First-principles data

Compound; Space group; Case; experimental value; Method; Result
W₂Nb; No. 12; -; -; PET-OMat-S (machine-learned potential); lowest zone-centre optic mode frequency (negative when imaginary) 144.3 cm-1
NaGeCl₃; No. 161; +0.75% biaxial strain in the (0001) plane; -; DFT (PBEsol); "lowest zone-centre optic mode frequency (negative when imaginary) 45.48 cm-1; average electronic part of the relative permittivity 3.370; mean long-wavelength refractive index 1.836; double refraction (ne − no) -0.011"
BiSnIn₂Co; No. 156; -; -; HSE06 hybrid DFT; lowest zone-centre optic mode frequency (negative when imaginary) 53.68 cm-1
AlIn₃P₃Sb; No. 160; on the lattice of In3AlAs3Sb; -; MACE-MPA-0 (machine-learned potential); lowest zone-centre optic mode frequency (negative when imaginary) 39.38 cm-1
AgYTe₂; No. 164; -; -; r2SCAN meta-GGA; "lowest zone-centre optic mode frequency (negative when imaginary) 45.12 cm-1; average electronic part of the relative permittivity 10.95; mean long-wavelength refractive index 3.309"
ScLaNa₂SeS₃; No. 6; +1% biaxial strain in the (010) plane; -; r2SCAN meta-GGA; "lowest zone-centre optic mode frequency (negative when imaginary) 63.19 cm-1; average electronic part of the relative permittivity 5.266; mean long-wavelength refractive index 2.295"
orthorhombic perovskite NbKO₃; -; +2.25% shear strain between [001] and [100]; unstrained NbKO3 (Amm2): electronic permittivity = 4.69, refractive index = 2.21 (single crystal); r2SCAN meta-GGA; "lowest zone-centre optic mode frequency (negative when imaginary) 143.9 cm-1; average electronic part of the relative permittivity 4.849; mean long-wavelength refractive index 2.202"
O; P42/mnm; -; -; DFT-LDA; lowest zone-centre optic mode frequency (negative when imaginary) 70.95 cm-1
GaZnCoIr; No. 216; -; -; HSE06 hybrid DFT; lowest zone-centre optic mode frequency (negative when imaginary) 190.6 cm-1
Co₂RhMgC; No. 123; -; -; DFT (PBEsol); lowest zone-centre optic mode frequency (negative when imaginary) 116.4 cm-1
Ti₂BiNaO₆; No. 146; -; -; HSE06 hybrid DFT; lowest zone-centre optic mode frequency (negative when imaginary) 80.38 cm-1
cubic perovskite TlMgF₃; -; -; -; r2SCAN meta-GGA; "lowest zone-centre optic mode frequency (negative when imaginary) 99.31 cm-1; average electronic part of the relative permittivity 3.060; mean long-wavelength refractive index 1.749; double refraction (ne − no) 0.000"